1. Ce4TiO4S4 [C2/m, monoclinic]: r²SCAN energy above the convex hull 32 meV atom⁻¹, crystal binding energy relative to isolated atoms 6.35 eV/atom, DOS(E_F) 0.63 per eV per atom, unrenormalized Sommerfeld coefficient γ_0 19.4 mJ/(mol K²), density 5.17 g/cm^3
2. Sr2Pd2As [C2/m]: r2SCAN+rVV10 energy above the convex hull 146 meV atom⁻¹, crystal binding energy relative to isolated atoms 3.98 eV/atom, DOS(E_F) 0.43 per eV per atom, unrenormalized Sommerfeld coefficient γ_0 5.10 mJ/(mol K²), density 6.06 g/cm^3